La₆NiGe₂ (P6̄2m, no. 189); r2SCAN meta-GGA; number of electrons in occupied 4s states per Ge atom: 1.4; occupied Ge 4s band centre relative to EF: -7.96 eV; number of electrons in occupied 4p states per Ge atom: 2.9; occupied Ge 4p band centre relative to EF: -1.83 eV